Calculated properties

[r2SCAN meta-GGA] BaPr₂Sc₂O₇ (P4₂/mnm, tetragonal), absolute temperature 600 K: lattice thermal conductivity κL in the a direction = 2.3 W/(m·K), b-axis lattice thermal conductivity = 2.3 W/(m·K), lattice thermal conductivity along the c axis = 2.3 W/(m·K)
[r2SCAN meta-GGA] Sr₂(CN₂)Cl₂ (C2/m, monoclinic), absolute temperature 600 K: κph = 2.0 W/(m·K), heat capacity at constant volume (Cv) = 1.77 MJ/(m³ K), mode-heat-capacity-weighted average anharmonic linewidth as a percentage of frequency = 5.6